Calculated properties

At the DFT (PBEsol) level, Cd₇S₂Se₃Te₂ (R3m, No. 160) shows a softest optical mode frequency at q = 0 (negative if unstable) of 17.48 cm-1, a mean κ_lat (T = 300 K) of 3.545 W/m-K, a κL perpendicular to c at 300 K of 3.743 W/m-K, a c-axis κ_lat at 300 K of 3.147 W/m-K and a lattice thermal conductivity (κxx + κyy + κzz)/3 at 300 K with one isotope per element of 3.598 W/m-K.

According to DFT (r2SCAN), Ba₃Co₄Ge₄ (I4̄3m, No. 217) has an occupation n_5p per Ba atom of 5.9, a DOS-weighted average of E − EF over occupied Ba 5p states of -13.46 eV, an occupation n_3d per Co atom of 7.9, a DOS-weighted average of E − EF over occupied Co 3d states of -1.92 eV, an occupation n_4s per Ge atom of 1.6 and a DOS-weighted average of E − EF over occupied Ge 4s states of -8.40 eV.

According to MS0, Sc₂RePt₃Si₄ (P4̄m2, No. 115) (in the Y₂RePt₃Si₄ lattice) has a near-Fermi-level density of states (DOS, window half-width ≈ 0.2 eV) of 0.393 states/eV per atom.

At the r²SCAN+rVV10 level, a neutral S vacancy defect (Vac_S) in LiBiS₂ (R3̄m, No. 166) (sulfur chemical potential at its upper limit) shows a formation energy of 2.08 eV.